{"compound": "europium vanadate", "system": "thin (001)-oriented layer, about 11 Å thick", "method": "HSE06", "computed band gap [eV]": 2.78}
{"compound": "trigonal PuYSrO6", "space_group": "P-31c", "method": "HSE06", "computed band gap [eV]": 3.24}